ZrS2 (space group Fd-3m) was studied in hybrid DFT (HSE06), where its unit cell volume equals 1141 Å³ and its number of formula units Z equals 16.
Within HSEsol, CdSe (space group Fm-3m) is found to have a unit cell volume (Z = 4) of 177.2 Å³.
Within rev-vdW-DF2, SnGeO₂ (space group Cm) is found to have a unit cell volume of 265.1 Å³ and a number of formula units Z of 4.
Within hybrid DFT (HSE06), trirutile MgSb₂O₆ is found to have a unit cell volume of 200.9 Å³ and a number of atoms in the cell of 18.
Within MACE-MPA-0 (machine-learned potential), FeBi₂TiO₆ (space group R3) is found to have a unit cell volume (hexagonal axes, Z = 3) of 397.5 Å³.
Hf₂FeCuO₆ (space group P2₁/c) was studied in r²SCAN+U, where its unit cell volume (Z = 8) equals 976.8 Å³.
cubic UO₂ was studied in AM05, where its unit cell volume equals 153.2 Å³, its number of formula units Z equals 4 and its volume per atom equals 12.77 Å³.
SrNiSnH (space group P4/nmm) was studied in PET-OMat-S (machine-learned potential), where its unit cell volume (8 atoms) equals 158.9 Å³.
Within DFT (PBEsol), Pt₉CoMn₂ (space group P3̄m1) (remark: not the ground state) is found to have a unit cell volume of 172.7 Å³ and a number of formula units Z of 1.
Within PET-MAD-S 1.6 (machine-learned potential), RuMgP₂ (space group R3m) is found to have a unit cell volume (hexagonal axes) of 244.8 Å³ and a number of atoms in the cell of 12.
Within DFT (r2SCAN), stannite SnCdCu₂Se₄ (space group I4̄2m) is found to have a unit cell volume of 392.5 Å³, a number of formula units Z of 2 and a volume per atom of 24.53 Å³.
Within r²SCAN+D3(BJ), CuLaO₃ (space group Pbcm) is found to have a unit cell volume (Z = 4) of 275.0 Å³.